{"compound": "tetragonal CuGaTe₂(110)/cubic PbS(110) interface", "method": "r²SCAN+rVV10 with HSE06 band edges", "VBM of CuGaTe₂ relative to PbS [eV]": 0.293, "CBM of CuGaTe₂ relative to PbS [eV]": 1.05}
{"compound": "I4mm BaSrTi2O6(110) [perovskite (100)] on Pm-3m BaSnO3(100)", "method": "r²SCAN+rVV10 with HSE06 band edges", "VBM of BaSrTi₂O₆ relative to BaSnO₃ [eV]": 0.494, "CBM of BaSrTi₂O₆ relative to BaSnO₃ [eV]": 1.21}
{"compound": "rhombohedral CaCN₂(011̄2)/rhombohedral InGaZnO₄(112̄0) interface", "method": "r²SCAN+rVV10 with HSE06 band edges", "VBM of CaCN₂ relative to InGaZnO₄ [eV]": 1.15, "CBM of CaCN₂ relative to InGaZnO₄ [eV]": 3.02}
{"compound": "F-43m CdTe(111)B on R-3c Al2O3(0001), fit 2", "method": "r²SCAN+rVV10 with HSE06 band edges", "VBM of CdTe relative to Al₂O₃ [eV]": 1.25, "CBM of CdTe relative to Al₂O₃ [eV]": -5.66}
{"compound": "hexagonal BaAgP(0001)/cubic GaAs(111)B interface", "method": "r²SCAN+rVV10 with HSE06 band edges", "VBM of BaAgP relative to GaAs [eV]": 0.401, "CBM of BaAgP relative to GaAs [eV]": -0.169}
{"compound": "rhombohedral CsICl₂(011̄2)/orthorhombic OsAs₂(001) interface", "method": "r²SCAN+rVV10 with HSE06 band edges", "VBM of CsICl₂ relative to OsAs₂ [eV]": 0.14, "CBM of CsICl₂ relative to OsAs₂ [eV]": 2.09}
{"compound": "orthorhombic Ta₃N₅(110)/tetragonal BaO₂(001) interface", "method": "r²SCAN+rVV10 with HSE06 band edges", "VBM of Ta₃N₅ relative to BaO₂ [eV]": 0.56, "CBM of Ta₃N₅ relative to BaO₂ [eV]": -1.06}
{"compound": "Pnma CaTiO3(001) on Fd-3m La2Zr2O7(110), fit 2", "method": "r²SCAN+rVV10 with HSE06 band edges", "VBM of CaTiO₃ relative to La₂Zr₂O₇ [eV]": -0.154, "CBM of CaTiO₃ relative to La₂Zr₂O₇ [eV]": -1.77}
{"compound": "rock-salt KI(100)/cubic C(100) interface", "method": "r²SCAN+rVV10 with HSE06 band edges", "VBM of KI relative to C [eV]": 0.100, "CBM of KI relative to C [eV]": -0.494}
{"compound": "rock-salt NaI(110)/tetragonal Cu₂S(100) interface", "method": "r²SCAN+rVV10 with HSE06 band edges", "VBM of NaI relative to Cu₂S [eV]": -1.18, "CBM of NaI relative to Cu₂S [eV]": 1.97}
{"compound": "chalcopyrite CuInTe₂(001)/tetragonal InGaAs₂(100) [zincblende (110)] interface", "method": "r²SCAN+rVV10 with HSE06 band edges", "VBM of CuInTe₂ relative to InGaAs₂ [eV]": 0.14, "CBM of CuInTe₂ relative to InGaAs₂ [eV]": 0.42}
{"compound": "cubic RuS₂(100)/cubic CaS(100) interface", "method": "r²SCAN+rVV10 with HSE06 band edges", "VBM of RuS₂ relative to CaS [eV]": 0.65, "CBM of RuS₂ relative to CaS [eV]": -1.00}